First-principles data

Formula, Symmetry, Theory, Unit cell volume (32 atoms) [Å³]
Hf8Au2SiGeC4, Imm2, r2SCAN+D3(BJ)-ATM, 508.9